Computed values

formula; symmetry; method; result
Ni-Ru-Co compound NiRu₃Co₂; Amm2, No. 38; DFT (r2SCAN); volume of the conventional unit cell (Z = 2) 147.3 Å³
LiRbClBr; R3m, No. 160; DFT (PBEsol); "volume of the unit cell (hexagonal axes, 12 atoms) 321.3 Å³; volume per atom 26.77 Å³"